Calculated properties

[r²SCAN+rVV10] Sb–Se glass (26 at.% Sb and 74 at.% Se): density = 4.96 g/cm³
[r2SCAN] Mg₂Pt₃O₈ (space group No. 12), at 300 K: cubic forces at classical thermal displacements percent of harmonic = 13, four phonon percent of heat carrying phonons scattering = 4, tunnelling percent of conductivity = 1
[r2SCAN] ditantalum silicide (Ta₂Si) (space group No. 62), (100)-oriented surface, terminated by a half layer of Si over Ta: outer atoms move out from slab middle (Si) = -0.07 Å
[r²SCAN linear response, Monte Carlo] L12 MnNi3 (space group Pm-3m), transition: Curie: Curie temperature by linear response = 1527 K; vs measured: Curie temperature = 750 K (ordered)
[r2SCAN] zirconium thallium carbide MAX phase: elastic constant (C11) = 263 GPa, elastic constant (C12) = 68.5 GPa, elastic constant (C13) = 61.0 GPa, elastic constant (C33) = 226 GPa, elastic constant (C44) = 66.9 GPa
[HISS] Ru₂NiAg (space group No. 65), In(Ru) defect, 1 in 18 (remark: doubtful: the cells may differ in a second way, such as a distortion that only some of them made, so their differences needn't come from the stated change): density of states within about 0.4 eV of the Fermi level = 0.554 states/eV per atom
[r2SCAN] MgMnAu₄ (space group No. 123): elastic constant (C11) = 121 GPa, elastic constant (C12) = 115 GPa, elastic constant (C13) = 104 GPa, elastic constant (C33) = 192 GPa, elastic constant (C44) = 49.4 GPa, elastic constant (C66) = 67.1 GPa
[r2SCAN] Ta₂W₃ (space group No. 139): formation energy = -0.11 eV per atom